First-principles data

1. AlS₄Y₅ (No. 87): r2SCAN+rVV10 magnetic moment per formula unit 0.00 μB
2. S₂Th (No. 164): HSE06+D3 magnetic moment per formula unit 0.00 μB
3. Cu₂Li₃Zn₄ (No. 164): r2SCAN magnetic moment per formula unit 0.00 μB
4. PtS₂ (No. 166): r2SCAN+rVV10 magnetic moment per formula unit 0.00 μB
5. Yb2O2(CO3) (Cmcm): r2SCAN magnetic moment per formula unit 0.00 μB
6. Au₃Ba (No. 221): PBE magnetic moment per formula unit 0.00 μB
7. Ru3Si (Fm-3m): WC magnetic moment per formula unit 1.57 μB
8. Ga₂O₃Zr (No. 162): r2SCAN magnetic moment per formula unit 0.00 μB
9. Al₆Rb₇Si₆ (No. 69): r2SCAN+rVV10 magnetic moment per formula unit 0.00 μB
10. AsIn₂Na₂Sb₇ (No. 11): r2SCAN magnetic moment per formula unit 0.00 μB
11. Cs3CoBr5 (I4/mcm): r2SCAN+U (remark: the magnetic order is undecided) magnetic moment per formula unit 3.00 μB
12. Ir₂Te₆W (No. 15): r2SCAN+rVV10 magnetic moment per formula unit 0.00 μB